tetragonal La2NiAl4Ge2 in I4/mmm
functional: PET-OMat-S (machine-learned potential)
unit-cell volume: 368.1 Å³
number of formula units Z: 2